1. Ba3Rh2O9 (R-3c), at 600 K: r²SCAN frequency at which the normalised accumulated lattice thermal conductivity for 100 nm crystallites reaches 50% 53 cm^-1, frequency at which the normalised accumulated lattice thermal conductivity for 100 nm crystallites reaches 90% 250 cm^-1
2. triclinic C16H22F4I2N2 (P-1): r2SCAN+rVV10 conduction-band effective mass along the [1−10] axis 1.1 m0, m_e* at 8° from [110] 3.4 m0